Computed values

r²SCAN+SOC predicts that WAl₅ [No. 182] (remark: The undoped crystal's own electrons and holes change the coefficient by 10 μV/K or more up to 10²¹ per cm³ at 300 K, up to 10²¹ at 600 K and up to 10²¹ at 900 K, and the second set's often at heavier doping and lower temperature too. Those values, of which some even have their sign reversed, hang on the overlap, and on giving electrons and holes the same relaxation time. HSE06 gives these bands no gap) has an intrinsic carrier concentration at room temperature of 2.9e+21 cm⁻³, an intrinsic carrier concentration at 600 K of 3e+21 cm⁻³ and an intrinsic carrier concentration at 900 K of 3e+21 cm⁻³.
HSE06+SOC gives Ca₃SnH₂ [No. 63] an intrinsic carrier concentration at room temperature of 5e+14 cm⁻³, an intrinsic carrier concentration at 600 K of 2.4e+17 cm⁻³ and an intrinsic carrier concentration at 900 K of 2.9e+18 cm⁻³.
HSE06+SOC gives CdZnSn2As4 [I-4] an intrinsic carrier concentration at room temperature of 2.4e+14 cm⁻³, an intrinsic carrier concentration at 600 K of 6.2e+16 cm⁻³ and an intrinsic carrier concentration at 900 K of 5.5e+17 cm⁻³.
r²SCAN+SOC gives NaTa3N5 [Cmcm] (remark: The undoped crystal's own electrons and holes change the coefficient by 10 μV/K or more up to 10²¹ per cm³ at 300 K, up to 10²¹ at 600 K and up to 10²¹ at 900 K, and the second set's often at heavier doping and lower temperature too. Those values hang on the overlap, and on giving electrons and holes the same relaxation time. r2SCAN can close a real gap. HSE06 gives these bands no gap) an intrinsic carrier concentration at room temperature of 2.6e+21 cm⁻³, an intrinsic carrier concentration at 600 K of 2.8e+21 cm⁻³ and an intrinsic carrier concentration at 900 K of 2.9e+21 cm⁻³.